Calculated properties

[perturbation theory (r2SCAN)] AgAuGeSe3 (Cc), temperature: 600, bands: hse06, carriers: electrons, doping: 19: electronic permittivity, as AMSET was given it = 8.1